Computed values

[r²SCAN+rVV10, against HSE06's band edges] Cu2SiTe3 (Cc), interstitial Zn: donor CTL below the CB minimum = 0.47 eV, deepest defect level measured from the nearest band edge = 0.40 eV
[r²SCAN, against HSE06's band edges] trigonal CHf2N4 (P-3m1), point defect Pd_Hf: donor CTL below the CB minimum = 2.71 eV, acceptor ionization energy = 1.27 eV, deepest defect level measured from the nearest band edge = 1.27 eV, photon energy ħω_max at the maximum of the defect emission band = 1.38 eV, classical carrier capture barrier ΔE_b = 0.72 eV
[r²SCAN, against HSE06's band edges] tetragonal Ga2GeMgN4 (I-42m), point defect O_i: donor CTL below the CB minimum = 2.15 eV, acceptor ionization energy = 2.69 eV, deepest defect level measured from the nearest band edge = 1.28 eV
[r²SCAN+rVV10, against HSE06's band edges] Li2Pb2S3 (R-3m), S vacancy: donor CTL below the CB minimum = 0.92 eV, deepest defect level measured from the nearest band edge = 0.83 eV
[a hydrogen-like model (on r²SCAN+rVV10's band mass)] monoclinic Ag2CdSe3SiTe (Cm), point defect Al_i (remark: a hydrogen-like estimate): donor CTL below the CB minimum = 0.02 eV
[r²SCAN+rVV10, against HSE06's band edges] trigonal ordered Mg0.8Cd0.2Se (P3m1), point defect Bi_Se: donor CTL below the CB minimum = 1.88 eV, acceptor ionization energy = 1.58 eV, deepest defect level measured from the nearest band edge = 1.04 eV
[r²SCAN, against HSE06's band edges] X2-Sc2SiO5 (C2/c), interstitial Fe: donor CTL below the CB minimum = 1.33 eV, acceptor ionization energy = 5.54 eV, deepest defect level measured from the nearest band edge = 2.83 eV